Computed values

Q: What does r²SCAN give for orthorhombic YPt₂Zn₅ (space group Immm)?
A: The states at the Fermi level is 0.35 per eV per atom.